Calculated properties

Calculations on the (100) surface of Ba2CdP2 (Cmc21) (6.7 Å film) with DFT (r2SCAN) yield a surface ionization energy of 3.39 eV.

With DFT (r2SCAN), we obtain for NaAsP2O8 (C2/m) an energy above hull of 17 meV/atom, a cohesive energy of 4.79 eV/atom and a density of 3.41 g/cm³.

Calculations on a random solid solution of Sn0.05Hf0.95O2 (P21/c) with hybrid DFT (HSE06) yield a computed band gap with spin-orbit coupling of 5.41 eV.

With r²SCAN+U, we obtain for MnZnSi2O6 (C2/c) (temp. 300 K) a lattice thermal conductivity within one 100 nm grain (a) of 2.8 W/(m K), a lattice thermal conductivity within one 100 nm grain (b) of 2.6 W/(m K) and a lattice thermal conductivity within one 100 nm grain (c) of 5.9 W/(m K).

With DFT (r2SCAN), we obtain for Mg on Ga's site next to Zn on Ga's site in zinc-blende GaAs (F-43m) a binding energy (positive if they attract) (Mg_Ga(-1) + Zn_Ga(-1) → Mg_Ga–Zn_Ga(-2)) of -0.29 eV.

With DFT (r2SCAN), we obtain for AlNi2Si3 (C2221) a colour CIELAB (L*) of 74, a colour CIELAB (a*) of -2, a colour CIELAB (b*) of -2 and a colour CIELAB (C*) of 3.

With DFT (r2SCAN), we obtain for Ga2P3O9F3 (P63/m) (temp. 300 K) a lattice thermal conductivity within one 100 nm grain (a) of 1.1 W/(m K) and a lattice thermal conductivity within one 100 nm grain (b) of 1.1 W/(m K).

Calculations on WIr2 (C2/m) with hybrid DFT (HSE06) yield a volume of 14.5 Å³ per atom.

With hybrid DFT (HSE06), we obtain for TiZr3Pb4O12 (Pm) an electronic permittivity of 5.27, a refractive index of 2.29, a birefringence of 0.062, a reflectance below the gap of 0.154 and an electronic polarisability of 39.8 Å³ per formula unit.

With DFT (r2SCAN), we obtain for CaMgFeTe3 (Pm) a computed least direct gap of 0.34 eV.

Calculations on a (100)-oriented SnHgAs2 surface (I-42d) with DFT (r2SCAN) (remark: on (100), next to Hg and Sn) yield a barrier to splitting gaseous H2 in r2SCAN of 0.82 eV and a transition-state energy for splitting H2 in r2SCAN of 0.82 eV.

Calculations on Co3Ba2O5 (Immm) with DFT (r2SCAN) yield a density of states within about 0.4 eV of the Fermi level of 0.335 states/eV per atom, a spin polarisation near the Fermi level of -60.95 % and a largest spin moment on one atom of 2.595 μB.

With hybrid DFT (HSE06), we obtain for MoPaCeO6 (P-31c) a sizes of the largest moments within atomic spheres (Mo) of 1.57 μB and a sizes of the largest moments within atomic spheres (Ce) of 0.23 μB.

Calculations on a substitutional In impurity at the Cd site in Cd2HgSe3 (Cc) (at (0.5, 0.08, 0.5) on Wyckoff site 4a, growth optimized to form this defect) with r²SCAN+rVV10 with HSE06 band edges yield a formation energy with Fermi level in mid gap of -0.48 eV.

With LDA (VWN), we obtain for ordered Ta1.5Nb0.5Rh2In (Amm2) a density of states within about 0.2 eV of the Fermi level of 0.770 states/eV per atom.

Calculations on K2Zn(H2P2O7)2·2H2O (P-1) with r²SCAN shifted to the HSE06 gap yield an onset of direct absorption at 1 per μm of 7.88 eV, a computed onset above band gap of 0.74 eV, an onset of direct absorption at 10 per μm of 9.03 eV, a direct absorption at 589 nm of 0.00 per μm and an efficiency of an ideal solar cell 0.5 μm thick by direct absorption of 0.0 %.